Within r2SCAN, of the electrons alone, at long wavelengths, triclinic Ca₅Mo₂N₇ (P1̄, triclinic) is found to have a birefringence of 0.159 and a refractive index of 2.347.
Within DFT (r2SCAN), tetragonal Mg₄ZrPt₁₅ (P4/mmm, tetragonal) is found to have an interband ε2 averaged over 800–2500 nm of 41.
Within DFT (r2SCAN), orthorhombic Fe₃Rh₂Ir₃ (Pmmm, orthorhombic) is found to have a C11 of 356 GPa, a C12 of 186 GPa, a C13 of 206 GPa, a C22 of 370 GPa, a C23 of 207 GPa and a C33 of 377 GPa.
CB electrons in monoclinic Sr₂NdTaO₆ (P2₁/c, monoclinic) was studied in hybrid DFT (HSE06), where its maximum S²σ/τ at 300 K equals 17 ×10¹⁰ W/(m K² s), its maximum S²σ/τ at 600 K equals 43 ×10¹⁰ W/(m K² s) and its maximum S²σ/τ at 900 K equals 68 ×10¹⁰ W/(m K² s).
hexagonal tungsten telluride (WTe₂) (P6̄m2, hexagonal) was studied in r2SCAN+rVV10, where its averaged W self-IFC equals 284 N/m and its averaged Te self-IFC equals 175 N/m.
monoclinic Ga₅Al₂ (C2/c, monoclinic) was studied in DFT (r2SCAN), where its 4s orbital population per Ga atom (occupied states) equals 1.2, its occupied Ga 4s band centre relative to EF equals -5.78 eV, its 4p orbital population per Ga atom (occupied states) equals 1.9, its occupied Ga 4p band centre relative to EF equals -4.09 eV, its 3p orbital population per Al atom (occupied states) equals 1.9 and its occupied Al 3p band centre relative to EF equals -4.47 eV.
cubic Ti₃AlO (Pm3̄m, cubic) was studied in DFT (r2SCAN), where its average volume per atom equals 13.8 Å³ per atom.
Within DFT (r2SCAN), monoclinic BaLu₂Si₃O₁₀ (P2₁/m, monoclinic) is found to have an E_f of -3.43 eV per atom.
Within hybrid DFT (HSE06), monoclinic Tl₂Ni₃F₈ (C2/m, monoclinic) is found to have a calculated bandgap of 4.71 eV.
Within DFT (r2SCAN), La2ScRhO6 (P21/c) is found to have a 4d orbital population per Rh atom (occupied states) of 7.3, a centre of gravity of the occupied Rh 4d states with respect to the top of the valence band of -2.32 eV, a 2p orbital population per O atom (occupied states) of 4.8 and a centre of gravity of the occupied O 2p states with respect to the top of the valence band of -3.45 eV.
Within r2SCAN+U, UPuO4 (R-3m) is found to have a m* of holes parallel to the (001) plane of 2.3 m_0 and a hole effective mass along the c axis of 5.1 m_0.
Within DFT (r2SCAN), FeRh2Se4 (C2/m) is found to have a first-neighbor distance r(Rh–Se) of 2.47 Å and a first-neighbor distance r(Fe–Se) of 2.56 Å.